DFT results

Compound, Symmetry, Method, Result
monoclinic intermetallic MgZn2Ga6, C2/c, DFT-r2SCAN, field gradient Vzz (Mg) 0.76 ×10²¹ V/m²; field gradient's asymmetry (Mg) 0.67; quadrupole coupling size (Mg) 3.68 MHz; highest NQR line (Mg) 1.03 MHz; field gradient Vzz (Zn) -4.69 ×10²¹ V/m²; field gradient's asymmetry (Zn) 0.62
La2PtZn, Amm2, DFT-r2SCAN, field gradient Vzz (Zn) 4.14 ×10²¹ V/m²; field gradient's asymmetry (Zn) 0.19; quadrupole coupling size (Zn) 12.2 MHz; highest NQR line (Zn) 3.64 MHz